Calculated properties

## Pd3Al (space group Pm-3m)
hybrid DFT (HSE06) results
cell volume V: 58.08 Å³
number of atoms in the cell: 4
volume per atom: 14.52 Å³

## tungsten digermanide (space group I4/mmm, No. 139)
LAK results
volume of the unit cell: 92.04 Å³
number of formula units Z: 2

## GaH2(BH4) (space group C2/c)
r²SCAN+rVV10 results
unit cell volume: 936.0 Å³
number of formula units Z: 12

## CaNaO<sub>2</sub> (space group P4/mmm, No. 123)
PBE+D4 results
conventional cell volume (Z = 1): 55.35 Å³

## LaYAl2O6 (space group P4/mmm)
DFT (PBE) results
volume of the conventional unit cell: 106.7 Å³
number of atoms in the cell: 10

## Zr2CuAs2 (space group P63/mmc)
hybrid DFT (HSE06) results
conventional cell volume: 178.1 Å³
number of formula units Z: 2

## Ca<sub>3</sub>ReN<sub>3</sub> (space group Cmcm, No. 63)
DFT (r2SCAN) results
unit cell volume (28 atoms): 441.6 Å³

## Ti<sub>6</sub>VW<sub>3</sub>Si<sub>6</sub> (space group P312, No. 149)
optB88-vdW results
cell volume: 241.8 Å³
number of atoms in the cell: 16
volume per atom: 15.12 Å³

## Sb<sub>2</sub>Po<sub>2</sub>Te (space group P-3m1, No. 164)
r²SCAN+rVV10 results
volume of the conventional unit cell: 172.3 Å³
number of atoms in the cell: 5

## Sr<sub>2</sub>Zr<sub>3</sub>O<sub>8</sub> (space group C2/m, No. 12)
vdW-DF3-opt1 results
volume of the unit cell (26 atoms): 395.0 Å³

## Ti<sub>2</sub>NiRh<sub>2</sub>CuAl<sub>2</sub> (space group P-4m2, No. 115)
DFT (r2SCAN) results
unit-cell volume: 108.9 Å³
number of formula units Z: 1
volume per atom: 13.61 Å³

## Rh2InSi (space group Pmmn)
r²SCAN+rVV10 results
unit cell volume: 130.1 Å³
number of formula units Z: 2
volume per atom: 16.26 Å³

## CuAlBPN<sub>4</sub> (space group I-4, No. 82)
DFT (r2SCAN) results
unit cell volume (16 atoms): 137.3 Å³

## CaMn<sub>4</sub>O<sub>8</sub> (space group R-3m, No. 166)
DFT (PBEsol) results
unit cell volume (hexagonal axes, Z = 3): 453.8 Å³
volume per atom: 11.64 Å³

## La<sub>2</sub>Au<sub>4</sub>AgPb (space group R-3m, No. 166)
PET-MAD-S 1.6 (machine-learned potential) results
volume of the unit cell (hexagonal axes): 557.5 Å³
number of formula units Z: 3

## Ca<sub>2</sub>La<sub>2</sub>Mn<sub>2</sub>O<sub>9</sub> (space group P321, No. 150)
hybrid DFT (HSE06) results
volume of the unit cell (45 atoms): 581.4 Å³

## Hf<sub>5</sub>MnZn<sub>4</sub> (space group P4/mmm, No. 123)
DFT (r2SCAN) results
volume of the conventional unit cell: 172.6 Å³
number of atoms in the cell: 10
volume per atom: 17.26 Å³

## GeWO<sub>5</sub> (space group I4mm, No. 107)
DFT (r2SCAN) results
cell volume: 225.6 Å³
number of atoms in the cell: 14

## RaMg2Sb2O8 (space group R-3)
DFT (r2SCAN) results
cell volume V (hexagonal axes, Z = 3): 580.3 Å³
volume per atom: 14.88 Å³

## La<sub>3</sub>BiO<sub>3</sub> (space group C2/m, No. 12)
DFT (r2SCAN) results
conventional cell volume (Z = 4): 631.4 Å³

## Zr3Cu2Si4 (space group C2/m)
DFT (r2SCAN) results
unit cell volume (18 atoms): 283.5 Å³

## Nb<sub>4</sub>Mo<sub>3</sub>Pt (space group Pmmm, No. 47)
DFT (LDA) results
unit cell volume (8 atoms): 128.8 Å³
volume per atom: 16.10 Å³

## Ba<sub>2</sub>PdCu<sub>3</sub>Sn<sub>4</sub> (space group P-4m2, No. 115)
DFT (r2SCAN) results
cell volume V: 238.6 Å³
number of atoms in the cell: 10

## Cu2HfS2Se (space group C2/m)
SevenNet-0 (machine-learned potential) results
volume of the unit cell: 488.9 Å³
number of atoms in the cell: 24
volume per atom: 20.37 Å³